Simulation summary

ordered In0.875Ga0.125P (space group F-43m, No. 216), (100) facet, outermost layer a half-occupied layer of In, subsurface 4 P, from the bulk band edges
functional: HSE06
surface IP: 5.04 eV